Simulation summary

compound; space group; case; method; remark; result
SnTe3O8; Ia-3; tellurium-on-tin antisite, in the growth that favours it most; r²SCAN with HSE06 band edges; further charges may be stable; formation energy at the VBM for charge state +2 -3.95 eV
W2Rh3Ir3; P-6m2; -; r2SCAN; metallic, and in good metals electrons carry most of the heat; "Pugh ratio (K/G) 1.95; longitudinal elastic wave velocity (v_l) 5.67 km/s; shear sound velocity 3.13 km/s; mean sound speed 3.48 km/s; Debye temperature θ_D 428 K; minimum lattice thermal conductivity 1.1 W m-1 K-1"
In3Ga3SSe5; -; substitutional zinc impurity at the gallium site (next to 1 In, 2 S and 1 Se) in a sheet, 1 in 9; r²SCAN+rVV10; doubtful: it includes the strain energy of another functional's geometry; substitution energy E_sub 0.8 eV
YB6(110) [Pm-3m] covered by Co(10-10) [P6_3/mmc]; -; -; r²SCAN+rVV10; -; "interface separation energy 3.85 J/m2; shortest distance across the interface 2.06 Å; contact potential across the interface 1.17 eV"
Cs3Sn2Br4Cl3; Immm; -; r²SCAN+rVV10; -; "DOS effective mass m_d* of the conduction band 0.82 m_0; effective DOS N_c (T = 300 K) 1.9e+19 cm⁻³; energy separation to the next conduction band 0.19 eV; effective mass of a hole (m*_h) 0.18 m_0; valence-band density-of-states effective mass 0.49 m_0; 300 K effective density of valence-band states N_V 8.6e+18 cm⁻³"
K2CeScSe4; P2/m; -; r²SCAN+rVV10; -; electron band mass 0.85 m_0
PbFCl-type barium hydride bromide; -; -; r²SCAN and r²SCAN+rVV10; -; static dielectric constant ε_0 8
CrRu6Al5; Cmmm; -; r2SCAN; -; "elastic modulus c11 407 GPa; elastic modulus c12 140 GPa; elastic modulus c13 160 GPa; elastic modulus c22 404 GPa; elastic modulus c23 162 GPa; elastic modulus c33 382 GPa"
La2SbN; Pnma; -; r²SCAN+rVV10; -; "elastic modulus c44 40.4 GPa; elastic modulus c55 30.9 GPa; elastic modulus c66 41.7 GPa"
B2CS; I-42d; n-type carriers; HSE06+SOC; -; "thermoelectric power (TEP) at 300 K with doping of 1e+18 per cubic centimetre -454 μV K⁻¹; thermoelectric power (TEP) at 300 K with doping of 1e+19 per cubic centimetre -259 μV K⁻¹; thermoelectric power (TEP) at 300 K with doping of 1e+20 per cubic centimetre -102 μV K⁻¹; thermoelectric power (TEP) at 300 K with doping of 1e+21 per cubic centimetre -26 μV K⁻¹"
AuSi; C2/m; -; r2SCAN; -; "reflectance at a wavelength of 450 nm 50 %; reflectance at a wavelength of 550 nm 48 %; reflectance at a wavelength of 633 nm 45 %; reflectance at a wavelength of 650 nm 45 %"
Zr2Pt9Au; P4/mmm; -; r2SCAN; metallic, and in good metals electrons carry most of the heat; "Pugh ratio (K/G) 2.88; longitudinal elastic wave velocity (v_l) 4.31 km/s; shear sound velocity 2.10 km/s; mean sound speed 2.36 km/s; Debye temperature θ_D 278 K; minimum lattice thermal conductivity 0.74 W m-1 K-1"
SrZnGaAl2; I4mm; -; r2SCAN; -; "volume-normalised absorption cross-section of a small spherical particle in water over 400–700 nm 10 μm²/μm³; volume-normalised absorption cross-section of a small spherical particle in water over 700–1350 nm 5.8 μm²/μm³"
Hf2CoRh; Fm-3m; -; r2SCAN; -; "closest Hf–Co contact distance 2.79 Å; closest Hf–Rh contact distance 2.79 Å"
Nb3C2; P-3m1; -; r2SCAN; -; maximum ρλ over the transport axes 81.4 ×10⁻¹⁶ Ω m²
Zr4GaAlC2; P-6m2; -; r2SCAN; -; calculated E_g 0.0 eV
CoNb4Te4; Pbam; -; r²SCAN+rVV10; -; "occupation n_5p per Te atom 4.3; Te 5p-band center vs. E_F (occupied states) -2.87 eV"
stannite-type copper zinc silicon selenide; -; n-type carriers; r²SCAN+SOC; The undoped crystal's own electrons and holes change the coefficient by 10 μV/K or more up to 10¹⁸ per cm³ at 900 K, and the second set's often at heavier doping and lower temperature too. Those values hang on the gap, and on giving electrons and holes the same relaxation time. r2SCAN usually makes a gap too narrow. HSE06 gives these bands a gap of 1.50 eV; "peak thermoelectric power factor per relaxation time at 300 K for a thermopower magnitude of 100 μV/K or more 1.4 ×10¹⁰ W/(m K² s); peak thermoelectric power factor per relaxation time at 600 K for a thermopower magnitude of 100 μV/K or more 4.7 ×10¹⁰ W/(m K² s)"
WTi4C5; P-6m2; -; MACE-MPA-0 (machine-learned potential); -; minimum optical phonon frequency ω_min at the Γ point (imaginary modes negative) 45.35 1/cm
PdAuTe4; C2/m; -; r²SCAN+rVV10; -; formation enthalpy -0.2 eV/atom
Sc4AgAl; C2/m; -; r2SCAN; -; g(E_F) 0.63 per eV per atom
K3PaTi2Te6; C2/m; -; r²SCAN+rVV10; -; degree of transport spin polarisation 100 %
CdMg4S2Te3; Cm; -; r2SCAN; -; "ρ 3.727 g/cm³; average distance from each atom to its closest neighbor 2.564 Å; lattice parameter a 14.51 Å; cell parameter along the b axis 4.373 Å; unit-cell edge length c 10.67 Å; angle β between the conventional lattice vectors a and c 120.2 °"
NdRhTe; F-43m; temperature: 300; r²SCAN+rVV10; -; c-axis lattice thermal conductivity at 300 K from the Boltzmann transport equation with r2SCAN 3.80 W m-1 K-1
Lu3AlO6; Cmc2_1; -; r2SCAN; -; "closest Al–O contact distance 1.76 Å; closest Lu–O contact distance 2.14 Å"
NaMg4V3O12; I-42d; -; r2SCAN; -; "⟨q_Bader⟩(Na) 0.89 e; ⟨q_Bader⟩(Mg) 1.77 e; ⟨q_Bader⟩(V) 2.28 e; ⟨q_Bader⟩(O) -1.23 e"
Ca4Ag3Ga; Pmm2; -; r2SCAN; -; "interband contribution to ε_2 at 3 eV 4.2; interband contribution to ε_2 at 5 eV 3.4"
Cu2ZnAlTe4; I-42m; -; r²SCAN+rVV10; -; "elastic modulus c11 72.9 GPa; elastic modulus c12 49.6 GPa; elastic modulus c13 50.1 GPa; elastic modulus c33 75.7 GPa; elastic modulus c44 27.8 GPa; elastic modulus c66 20.2 GPa"
RbCoVSe3; P2_1/m; -; r2SCAN; -; "Θ_CW -743 K; magnon bandwidth 276 meV"
KSrSc4Au6Ge6; P3; -; r2SCAN; -; formation enthalpy -0.6 eV/atom
wurtzite gallium nitride; -; pair made of a substitutional phosphorus impurity at the nitrogen site and interstitial hydrogen; HSE06; -; "spin magnetic moment in the +1 charge state 0 μB; spin magnetic moment in the -1 charge state 0 μB"
YHfZn17; R3m; -; r2SCAN; metallic, and in good metals electrons carry most of the heat; "Pugh ratio (K/G) 1.57; longitudinal elastic wave velocity (v_l) 4.88 km/s; shear sound velocity 2.86 km/s; mean sound speed 3.17 km/s; Debye temperature θ_D 383 K; minimum lattice thermal conductivity 0.97 W m-1 K-1"